| crystal | space group | case | method | remark | result |
|---|---|---|---|---|---|
| monoclinic Au2CuSn4 | C2/m, No. 12 | under 1.5 GPa pressure | GAM | - | DOS within ~0.2 eV of E_F 0.334 states/eV per atom |
| rhombohedral VMo2CrO6 | R3, No. 146 | under 4 GPa pressure | DFT (r2SCAN) | - | DOS within ~0.2 eV of E_F 0.432 states/eV per atom |
| tetragonal Mn2RuGaN | P4/mmm, No. 123 | - | WC | - | DOS within ~0.2 eV of E_F 0.903 states/eV per atom; electron spin polarization in an energy window around E_F -11.61 %; maximum site-projected spin moment 2.112 μB |
| cubic IrAg7 | Fm-3m, No. 225 | under biaxial strain of +3% in the (001) plane | r2SCAN+SOC | - | DOS within ~0.2 eV of E_F 0.399 states/eV per atom; elastic strain energy 7.642 meV per atom; average of the two in-plane principal stresses (tension taken as positive) 2.146 GPa |
| TaIr5 | C2/m | on the lattice of TaPt5 | DFT-PBEsol | - | DOS within ~0.2 eV of E_F 0.932 states/eV per atom |
| cubic Ca2NdRuO6 | Fm-3m, No. 225 | - | PBEsol+SOC | doubtful | DOS within ~0.2 eV of E_F 0.752 states/eV per atom; maximum site-projected spin moment 2.060 μB; maximum absolute local orbital moment 1.459 μB |
| rhombohedral Ti2Nb2C3 | R-3m, No. 166 | - | DFT-PBEsol | - | DOS within ~0.2 eV of E_F 0.462 states/eV per atom |
| tetragonal URuAl5 | P4/mmm, No. 123 | - | LDA (VWN) | not the ground state | DOS within ~0.2 eV of E_F 0.921 states/eV per atom; electron spin polarization in an energy window around E_F 13.03 %; maximum site-projected spin moment 1.350 μB |
| tetragonal CaCuPtSi2 | I-4m2, No. 119 | - | vdW-DF3-opt1 | - | DOS within ~0.2 eV of E_F 0.445 states/eV per atom |
| monoclinic ordered HfTa0.5Nb0.5C2 | P2/m, No. 10 | - | OFR2 | - | DOS within ~0.2 eV of E_F 0.305 states/eV per atom |
| PuSe | Pm-3m | - | mBEEF | - | DOS within ~0.2 eV of E_F 1.060 states/eV per atom; mean carrier speed at the Fermi energy 1.287 10⁵ m/s; electron spin polarization in an energy window around E_F 100 %; maximum site-projected spin moment 5.776 μB |
| trigonal Co2SnGe2 | P-3m1, No. 164 | - | DFT (r2SCAN) | - | DOS within ~0.2 eV of E_F 0.500 states/eV per atom |